Calculated properties

[r2SCAN] Mg₄Se₃Te (P3m1): cell volume = 223.5 Å³, number of formula units Z = 1
[PET-OMat-S (machine-learned potential)] Ti₂V₄CN₅ (P3m1): cell volume = 109.0 Å³, number of formula units Z = 1
[WC] beryllium chloride (BeCl₂) (I-42d): cell volume = 251.5 Å³, number of formula units Z = 4
[r2SCAN+rVV10] CaLa₂CBi (P4/mmm): cell volume = 136.2 Å³, number of formula units Z = 1
[SevenNet-l3i5+D3(BJ) (machine-learned potential)] carbon monoxide (CO) (Pnma) (remark: doubtful: it relaxed to a cell whose proportions differ from the given one's by over 8%): cell volume (Z = 4) = 179.9 Å³
[r2SCAN+rVV10] Cs₄La₃CeS₈ (R-3m): cell volume (hexagonal axes) = 1541 Å³, number of formula units Z = 3
[revPBE+D3] Ba₂BiInS₅ (Cmc2₁): cell volume (Z = 4) = 956.2 Å³, volume per atom = 26.56 Å³
[MACE-MPA-0 (machine-learned potential)] Cd2SnSiP4 (I-42m): cell volume = 385.5 Å³, number of formula units Z = 2, volume per atom = 24.10 Å³
[r2SCAN+rVV10] Bi₆WO₁₂ (R-3): cell volume (hexagonal axes) = 865.3 Å³, number of formula units Z = 3
[r2SCAN] NaMnSe₂ (R-3m): cell volume (hexagonal axes) = 256.8 Å³, number of formula units Z = 3, volume per atom = 21.40 Å³
[r2SCAN+rVV10] Br₂·H₂O (C2/c): cell volume (20 atoms) = 356.2 Å³
[r2SCAN] Ca2MgCrO6 (I4/m): cell volume (20 atoms) = 214.3 Å³